Computed values

Task: estimate the LDA result for ScGaO3 (space group P63/mmc).
Answer: volume of the unit cell 107.0 Å³ and number of formula units Z 2

Q: What does PBE give for ZnMgO2 (space group R-3m)?
A: The volume of the unit cell (hexagonal axes) is 118.7 Å³ and the number of formula units Z is 3.

Q: What does HSE06 give for ZrRb2Cl2I4 (space group C2/m)?
A: The volume of the unit cell is 730.3 Å³ and the number of atoms in the cell is 18.

Q: What does EAM (force field) give for L12 Pt3Pb (space group Pm-3m)?
A: The volume of the unit cell is 75.13 Å³ and the number of formula units Z is 1.

Q: What does HSE06+D3 give for BaNd2Ti3O10 (space group P21/m) (remark: it relaxed far from the starting structure)?
A: The volume of the unit cell is 812.2 Å³ and the number of formula units Z is 4.

Q: What does PBEsol give for dichromium phosphide (space group Pnma)?
A: The volume of the unit cell (Z = 4) is 137.6 Å³ and the volume per atom is 11.46 Å³.

Task: estimate the r2SCAN+U result for Ti5Ca3O12 (space group R-3c).
Answer: volume of the unit cell (hexagonal axes) 2990 Å³, number of atoms in the cell 240 and volume per atom 12.46 Å³

Q: What does PBE give for Mg2PBr (space group R3m)?
A: The volume of the unit cell (hexagonal axes) is 340.4 Å³ and the number of atoms in the cell is 12.